| Formula | Space group | Theory | Result |
|---|---|---|---|
| In₄S₇Sn | P3̄m1 | DFT-LDA | unit cell volume 256.0 Å³; number of atoms in the cell 12 |
| SrPdAs | P63/mmc | TM | unit cell volume 139.4 Å³; number of atoms in the cell 6 |
| CsF₄Ti | Cmmm | r²SCAN | unit cell volume (48 atoms) 921.6 Å³; volume per atom 19.20 Å³ |
| Ag₃CuSTe | I2₁3 | HSE06+D3 | unit cell volume 935.5 Å³; number of formula units Z 8 |
| CCuNO | Cmcm | rVV10 | unit cell volume 212.3 Å³; number of formula units Z 4 |
| Ca₂P₂Se₆ | P2₁/c | r²SCAN | unit cell volume (20 atoms) 506.4 Å³; volume per atom 25.32 Å³ |
| Be₇Na₄P₆ | C2 | GGA-PBE | unit cell volume (34 atoms) 517.5 Å³ |
| AsBiNSb | R3m | PBE+D3(BJ) | unit cell volume (hexagonal axes) 255.2 Å³; number of formula units Z 3 |